First-principles data

C4H4BrN2O3Rb (P2_1/c, No. 14) by r²SCAN with spin–orbit coupling => valence-band spin splitting Δv 0.00 meV, valence-band spin-splitting coefficient α 0.00 eV Å, spin splitting ΔCB 0.00 meV, SOC-induced spin-splitting parameter α (conduction band) 0.00 eV Å